Simulation summary

Calculations on Al2 Be2 N3 P3 Si2 in P1, No. 1 with hybrid DFT (HSE06) (remark: doubtful: it includes the strain energy of another functional's geometry) yield a mixing energy relative to BeAlSiN₃ and BeAlSiP₃ in the Cc structure of 276.0 meV atom⁻¹.